Simulation summary

Calculations on CuGaAlO4 (space group P4_122, no. 91) with r2SCAN shifted to the HSE06 gap yield a photon energy at which the direct absorption coefficient reaches 1 μm⁻¹ of 3.84 eV, a calculated absorption onset energy minus bandgap of 0.02 eV, a photon energy at which the direct absorption coefficient reaches 10 μm⁻¹ of 4.66 eV, a direct-transition absorption coefficient α(589 nm) of 0.00 per μm and a theoretical maximum power conversion efficiency of a 0.5 μm thick solar cell from direct absorption of 0.1 %.
With r2SCAN meta-GGA, we obtain for FeCo4Ge (space group C2/m) a Fermi-level density of states of 0.72 per eV per atom.
With DFT (PBEsol), we obtain for RbAu3S2 (space group P-3m1, no. 164) a Debye temperature from elastic wave velocities of 99.05 K.
With PET-MAD-S 1.6 (machine-learned potential), we obtain for D019 V3Sn ((0001) in-plane biaxial strain of -1%) an elastic strain energy of 2.186 meV per atom and a direction-averaged in-plane stress σip (positive for tension) of -2.323 GPa.
With HSE06 hybrid DFT, we obtain for Pt2AgIn (space group P4/mmm, no. 123) a lowest zone-center optical phonon frequency (negative if imaginary) of 92.72 cm^-1.
With r2SCAN+U, we obtain for EuGa2(SeO3)4 (space group P2/m, no. 10) a mean combined spin moment of each Eu atom and the polarization it induces of 6.99 Bohr magnetons.
Calculations on K3Tl5Br8 (space group R-3m, no. 166) with r2SCAN+rVV10 shifted to the HSE06 gap yield a refractive index n (λ → ∞) of 1.98, an ε_inf of 3.91, a n at 589 nm of 2.06, an optical birefringence (λ → ∞) of 0.007, a refractive-index anisotropy at 589 nm of 0.008 and a reciprocal dispersive power of 16.
With r2SCAN meta-GGA, we obtain for Sc4In3Se (space group Cmmm, no. 65) (lattice parameters set to Sc4In3Te values) a density of electronic states g(E) within roughly 0.2 eV on either side of the Fermi level of 0.675 states/eV per atom.
With r2SCAN+rVV10, we obtain for a (100)-oriented BiSeBr surface (space group Pnma, no. 62) (outermost layer Se, subsurface Bi) a surface energy of 0.25 J/m².
Calculations on TlAgZrCl6 (space group P-31c, no. 163) with r2SCAN+rVV10 yield a calculated electronic band gap of 2.48 eV.
Calculations on C16H17NO3S (space group P-1, no. 2) with r2SCAN+rVV10 yield a shortest H–N distance of 1.02 angstrom, a shortest C–H distance of 1.08 angstrom, a shortest C–O distance of 1.22 angstrom, a shortest C–N distance of 1.35 angstrom, a dNN(C–C) of 1.38 angstrom and a shortest C–S distance of 1.79 angstrom.
With r2SCAN meta-GGA, we obtain for Rb3MnSc2S6 (space group C2/m) an electron effective mass of 20.00 m_0.
Calculations on alpha-RbYW2O8 with r2SCAN meta-GGA yield a number of 4p electrons per rubidium atom in filled states of 6.0, an occupied Rb 4p band center relative to the valence band maximum of -8.00 eV, a number of 4d electrons per yttrium atom in filled states of 1.1, an occupied Y 4d band center relative to the valence band maximum of -2.57 eV, a number of 5d electrons per tungsten atom in filled states of 3.1 and an occupied W 5d band center relative to the valence band maximum of -3.73 eV.
Calculations on Rb2LiCdBr5 (space group Cmc2_1, no. 36) with r2SCAN+rVV10 yield a hole effective mass along the a axis of 1.2 m_0 and a hole effective mass along [001] of 17 m_0.
Calculations on ScMn2SiC (space group Cmcm, no. 63) with r2SCAN meta-GGA yield a number of 2p electrons per carbon atom in filled states of 3.3 and a mean energy of the filled carbon 2p states measured from the Fermi level of -3.79 eV.
With r2SCAN+rVV10 with HSE06 band edges, we obtain for a vacant S site (Va_S) in β-HgS (under the most favorable growth conditions for the defect) (remark: further charges may be stable) a midgap formation energy of 0.21 eV.